ordered AsSbSe1.25S0.25Te1.5 (space group P-1)
functional: PBE+D3(BJ)
conventional cell volume (20 atoms): 534.5 Å³

Ta4Nb2C3N3 (space group P-62m)
functional: GGA-PBEsol
volume of the unit cell: 131.2 Å³
number of formula units Z: 1